crystal; space group; system; functional; remark; formation energy per atom [eV per atom]; experiment
Ca8Zn2Sn; Imm2, #44; -; DFT (r2SCAN); -; -0.26; -
FrAgCuPo2; I-4m2, #119; -; rev-vdW-DF2; doubtful: it includes the strain energy of another functional's geometry; -0.21; -
Ge0.933Ru0.067Te; R3m; random alloy; r²SCAN+rVV10; -; -0.01; -
CaTi(BO3)2; R-3, #148; -; DFT (r2SCAN); -; -3.04; -
BaLuPd2Ga2; P-3m1, #164; -; hybrid DFT (HSE06); -; -0.85; -
Nb8Cr; I4/mmm, #139; -; SevenNet-0 (machine-learned potential); -; 0.06; -
niobium digermanide; Fddd, #70; -; DFT (PBEsol); -; -0.41; NbGe2 (hexagonal, P6222): formation enthalpy -87.1 kJ/mol, or -0.301 eV/atom (298 K, derived from disproportionation temperature and thermodynamic data)
La5Ti2O12; C2/m, #12; -; DFT (r2SCAN); -; -3.52; -
Sr2MgZn; P4/mmm; -; DFT (r2SCAN); -; -0.10; -
ZnSO4·7H2O; P212121, #19; -; vdW-DF3-opt2; -; -1.17; formation enthalpy -3077 kJ/mol for ZnSO4(H2O)7, or -1.181 eV/atom (orthorhombic)
Sc4VMo7B8C4; Amm2, #38; -; DFT (r2SCAN); -; -0.65; -
NaInSTe; Cc, #9; -; DFT (LDA); doubtful: it includes the strain energy of another functional's geometry; -0.71; -
ScCu4As2; P42/mnm, #136; -; DFT (r2SCAN); -; -0.41; -
La3PtNTe; P21/m, #11; -; r²SCAN+rVV10; -; -1.48; -
HfTiMoPt; I4/mmm; -; MACE-MPA-0 (machine-learned potential); -; -0.62; -
Cu6MgAl; Fm-3m; -; mBEEF; -; -0.17; -
Na3Y3IrO8; R-3m, #166; -; DFT (r2SCAN); -; -2.57; -
nickel sulphate; Cmcm, #63; -; r²SCAN+U; -; -1.52; formation enthalpy -213.6 kcal/mol (298 K, dissociation pressure)
Sr6NiZn; Amm2; -; DFT (r2SCAN); -; -0.01; -
Ge4SnSe2Te3; R3m; -; PET-OMAD-S (machine-learned potential); -; -0.18; -
Cd5Sn3Ge2N10; Pna21, #33; -; DFT (r2SCAN); -; 0.03; -
Ca4InSnP2; Amm2, #38; -; r²SCAN+rVV10; -; -0.93; -
Hf5Ir2In4; Pbam, #55; -; DFT (r2SCAN); -; -0.59; -
CdTe; Pmmn; -; r²SCAN+rVV10; -; -0.43; CdTe (β, F-43m): formation enthalpy -100 kJ/mol
Ba3In2PuO9; P-3m1, #164; -; DFT (r2SCAN); -; -2.65; -
Ca6SiGeO2; Fm-3m, #225; -; hybrid DFT (HSE06); -; -1.55; -
Y2Mn3Al9; Cmcm; -; DFT (r2SCAN); -; -0.38; -
Cd2Zn3O5; Pmn21, #31; -; DFT (r2SCAN); -; -1.46; -
Ni11Pt20Cu4Au4Zn3; C2/m, #12; -; DFT (r2SCAN); -; -0.18; -
WMo5N3; P3m1, #156; -; DFT (LDA); doubtful: it includes the strain energy of another functional's geometry; -0.65; -
Rb3Sr3IrO8; R-3m, #166; -; DFT (r2SCAN); -; -1.90; -
Nb5C4N; C2/m, #12; -; DFT (r2SCAN); -; -0.75; -